First-principles data

| Compound | Symmetry | Case | Method | Remark | Specific surface energy [J/m²] |
|---|---|---|---|---|---|
| CrB-type TaB(010) slab | - | differently terminated | r2SCAN | - | 4.10 |
| Sb2I2F11(11-1) slab | #5 | - | r2SCAN+rVV10 | - | 0.18 |
| Sc2Au2Sn(111) slab | #127 | - | r2SCAN | - | 1.20 |
| Zn3Ta2O8(010) slab | #15 | - | r2SCAN | - | 0.94 |
| AcPb3(010) slab | #63 | - | r2SCAN | - | 0.52 |
| AgCu2VO4(11-1) slab | #15 | - | r2SCAN | - | 0.36 |
| NbMoN(11-20) slab | #156 | film thickness 4.6 Å | PBEsol | - | 2.62 |
| PrRh2Ge2(103) slab | #139 | - | r2SCAN | - | 1.28 |
| MgMn2S4 | I41/amd | (101) surface | r2SCAN | - | 0.75 |
| Ag2SeO4(001) slab | #70 | film thickness 9.4 Å | HISS | doubtful: it includes the strain energy of another functional's geometry | 0.33 |
| Be2GeSiN4(100) slab | #7 | - | r2SCAN | - | 2.34 |
| CsNiI3(10-10) slab | #194 | top layer Cs, then I | r2SCAN+U+rVV10 | - | 0.18 |